DFT results

DFT (r2SCAN) gives SrAgTeF (P4/nmm) a mean on site force constant (Ag) of 35 N/m, a mean on site force constant (Sr) of 80 N/m, a mean on site force constant (Te) of 83 N/m and a mean on site force constant (F) of 60 N/m.
DFT (r2SCAN) gives NdSbO4 (P21/c) a mean on site force constant (Nd) of 221 N/m, a mean on site force constant (Sb) of 553 N/m and a mean on site force constant (O) of 214 N/m.